First-principles data

[DFT-PBEsol] MgAu2O4 (I41/a): min. optical phonon freq. at Γ (imag. as negative) = -58.88 cm^-1, average ε∞ = 7.387, long-wavelength index of refraction (isotropic average) = 2.718
[DFT-PBEsol] CdSe4SnZn (#82), +2% biaxial strain in the (001) plane (remark: without LO-TO splitting): highest optical phonon frequency at Γ = 233 cm^-1
[r2SCAN+U] LiO5PbPu (#15): heat of formation = -2.07 eV per atom
[DFT-HSE06] CoCuNi (#129): calculated Eg = 0.00 eV
[DFT-r2SCAN] AgFeZn6 (#123): slope of ln(magnetic moment) vs. ln(volume) = 0.82, hydrostatic bulk modulus = 108 GPa
[DFT-r2SCAN] AlCMnMo (#164): C11 = 287 GPa, C12 = 76.4 GPa, C13 = 126 GPa, C33 = 310 GPa, C44 = 125 GPa, C14 = -5.2 GPa
[DFT-r2SCAN] BaPt2Sb2 (#12): average QTAIM charge of Ba = 1.32 e, average QTAIM charge of Pt = -0.97 e, average QTAIM charge of Sb = 0.31 e
[r2SCAN with spin–orbit coupling] AcAlMoO6 (#149): hole-band spin splitting = 87 meV, linear spin-splitting coefficient for holes = 0.43 eV Å, spin splitting ΔCB = 0.00 meV
[DFT-r2SCAN] In2RhRu (#123): closest Rh–In contact distance = 2.77 angstrom, closest Ru–In contact distance = 2.77 angstrom
[LAK] cadmium metastannate (#167): energy at which optical absorption first reaches 10 per micrometre = 3.643 eV, spectral reflectance at 589 nm = 12.70 %, index of refraction at 589 nm = 2.108, 589 nm extinction coefficient = 0.004, index of refraction at 193 nm = 2.237, 193 nm extinction coefficient = 0.532
[DFT-r2SCAN] Cu3Zn (#44): minimum Cu–Cu interatomic distance = 2.55 angstrom, closest Cu–Zn contact distance = 2.55 angstrom
[DFT-HSE06] Al3BiTe3 (#166): calculated Eg = 1.48 eV
[DFT-r2SCAN] ordered Ge0.125Si0.875C (#25): energy relative to competing phases = 50 meV atom⁻¹
[r2SCAN+rVV10] AgIn5S8 (C2): modulus of elasticity in shear = 15.3 GPa, modulus of elasticity = 40.1 GPa, transverse contraction ratio = 0.31, density = 4.42 g/cm^3, hydrostatic bulk modulus = 34.9 GPa, universal anisotropic index = 1.5; vs observed: AgIn5S8 (spinel, Fd-3m): density 4.85 g/cm³ (directly measured, not X-ray)
[DFT-HSE06] anatase TiO2 (I41/amd), vacancy of O next to a vacancy of Ti: metastable trap level Et − Ev (-1/-2) = 1.04 eV, metastable trap depth Ec − Et (-1/-2) = 2.61 eV
[DFT-HSE06] Br4Cs2I2Pd (#139), (112)-oriented surface, Br-terminated, with I beneath, from the bulk band edges: CBM depth below vacuum = 5.05 eV
[DFT-r2SCAN] Br6Li3Lu (#5): net magnetization = 0.00 μB/atom
[DFT-PBEsol] ordered Sc0.5In0.5N (#115), 1 + 1 superlattice: static dielectric constant κ = 12.3
[r2SCAN+rVV10] C16H24Mn2N2O10 (#2): modulus of elasticity in shear = 12.2 GPa, modulus of elasticity = 31.5 GPa, transverse contraction ratio = 0.29, density = 1.80 g/cm^3, hydrostatic bulk modulus = 21.7 GPa, universal anisotropic index = 3.0
[r2SCAN+U] Br4FPu2 (#166): electron occupation of the 6d subshell per plutonium atom = 1.0, DOS-weighted average of E − EF over occupied Pu 6d states = -5.36 eV, electron occupation of the 5f subshell per plutonium atom = 5.6, DOS-weighted average of E − EF over occupied Pu 5f states = -1.40 eV, electron occupation of the 4p subshell per bromine atom = 5.3, DOS-weighted average of E − EF over occupied Br 4p states = -4.58 eV
[DFT-r2SCAN] B5Ca2Os3 (#5): worst-axis resistivity scaling figure of merit ρ0 × λ = 37.9 ×10⁻¹⁶ Ω m²
[Boltzmann equation in PET-MAD, on a structure that the potential relaxed and DFT didn't] ordered PdPtTe0.5SeS0.5 (#2), temperature: 300: wave-like tunneling fraction of κL at 300 K from the Boltzmann transport equation with a machine learning potential = 2.82 %, four-phonon scattering fraction for heat-carrying phonons at 300 K (BTE, MLIP) = 8.8 %, Λ50 at 300 K (phonon BTE, MLIP) = 113.5 nm, lattice contribution to the a-axis thermal conductivity at 300 K (MLFF + BTE) = 6.47 W m-1 K-1, lattice thermal conductivity along the b axis at 300 K from the Boltzmann transport equation with a machine-learning potential = 6.17 W m-1 K-1, c-axis κ_lat at 300 K from Boltzmann transport with a machine-learned force field = 5.48 W m-1 K-1
[DFT-r2SCAN] Ge5Pd3Pr2 (#72): ε″ (interband, 3 eV) = 13, ε″ (interband, 5 eV) = 8.2
[r2SCAN with HSE06 band edges] O4Y2Zn (#12), v(Y) defect, site 4i at 0.11 0 0.45: zero-phonon energy for electron capture at a centre of charge -2 = 2.67 eV, reorganisation energy λ for electron capture by a centre of charge -2 = 1.16 eV, mean phonon energy ħω for electron capture at q = -2 = 50 meV, lower bound on the Huang–Rhys factor S for electron capture in charge state -2 = 23.4, classical barrier for nonradiative electron capture in the -2 charge state = 0.49 eV, emission maximum assuming radiative electron capture by a center of charge -2 = 1.51 eV
[TPSS] AgSc4Zr (#123), on the lattice of MgSc4Zr: density of states within about 0.2 eV of the Fermi energy = 1.579 states/eV per atom
[r2SCAN shifted to the HSE06 gap] CaBi2O4 (C2/c): refractive index extrapolated to infinite wavelength = 2.13, high-frequency relative permittivity = 4.53, index of refraction at 589 nm = 2.21, birefringence Δn at long wavelengths = 0.068, Δn at 589 nm = 0.081, Abbe value = 18
[DFT-r2SCAN] Ag8Ga2Mg (#12): closest Ag–Ga contact distance = 2.75 angstrom, closest Mg–Ag contact distance = 2.85 angstrom
[DFT-r2SCAN] InOSc2Y (#123): σ_abs/V for a small spherical nanoparticle in water at λ = 400–700 nm = 18 μm²/μm³, σ_abs/V for a small spherical nanoparticle in water at λ = 700–1350 nm = 4.8 μm²/μm³
[DFT-r2SCAN] Cu3Ge (Pm-3m), (221) surface: workfunction = 4.65 eV; vs observed: Cu3Ge (Pmmn): work function 4.47 eV (epitaxial film on sapphire, average value, Kelvin probe force microscopy)
[r2SCAN+U shifted to the HSE06 gap] F11Mn6O (#5): calculated absorption edge offset above Eg = 0.11 eV, lowest photon energy with direct absorption coefficient α_dir ≥ 10 μm⁻¹ = 2.13 eV, ideal solar cell efficiency η (thickness L = 0.5 μm, direct absorption) = 28.8 %
[DFT-HSE06] quadruple perovskite LaMn7O12 (#12): calculated Eg = 0.13 eV
[PBEsol+DMFT] Mn6GaSn2Si3 (Cmmm): maximum long-time d-shell magnetic moment in the paramagnetic phase = 1.463 μB, maximum instantaneous local moment of a d shell = 2.342 μB, quasiparticle mass enhancement factor m*/mb = 2.792